Simulation summary

## orthorhombic Na2Li2B2O5 [Cmcm], at 300 K
r²SCAN results
median group velocity vg of the heat carriers in the direction of maximum thermal conductivity: 2.6 km s⁻¹
median lifetime of heat-carrying phonons along the direction of highest thermal conductivity: 0.79 ps

## monoclinic intermetallic La3FeAg [C2/m]
r²SCAN results
remark: metallic, and in good metals electrons carry most of the heat
ratio of bulk modulus to shear modulus: 2.33
longitudinal wave velocity: 2.84 km s⁻¹
transverse sound velocity: 1.48 km s⁻¹
Debye-averaged speed of sound: 1.66 km s⁻¹
Debye temperature θD: 160 K
amorphous limit of the lattice thermal conductivity: 0.34 W m-1 K-1

## trigonal Nb3TeCl7 [P-3m1]
r2SCAN+rVV10 results
slope of Eg versus pressure: -8.1 meV/GPa
computed band gap volume deformation potential: 0.20 eV
computed direct band gap deformation potential ∂Eg,dir/∂ln V: 0.20 eV
K: 25.0 GPa

## orthorhombic silver aluminum tin sulfide (AgAlSnS4) [Imma]
r²SCAN results
occupation n_3p per S atom: 4.7
DOS-weighted average of E − E_VBM over occupied S 3p states: -2.83 eV

## tetragonal intermetallic TaPd [P4/mmm], (110) facet, 11.8 Å film
HSE06 results
workfunction: 4.18 eV

## tetragonal tantalum rhodium antimonide (Ta4Rh5Sb5) [I-4], (312) facet, top layer Ta2RhSb3 (out of Ta4Rh3Sb4), then Rh (out of RhSb) and Rh, from the bulk band edges
HSE06 results
CBM depth below vacuum: 3.53 eV

## Sr2Ag2Al3 [C2/m]
r²SCAN results
occupation n_4d per Ag atom: 9.8
occupied Ag 4d band centre relative to EF: -5.75 eV
occupation n_3p per Al atom: 2.7
occupied Al 3p band centre relative to EF: -2.58 eV

## tetragonal intermetallic CaRhSn3 [I4mm]
r²SCAN results
imaginary part of the interband dielectric function at 3 eV: 12
imaginary part of the interband dielectric function at 5 eV: 7.3